Q: What does r2SCAN give for a (110) slab of monoclinic BaGe2F6 in C2/c (outermost layer F, subsurface Ba, from the bulk band edges)?
A: The VBM depth below vacuum is 6.07 eV.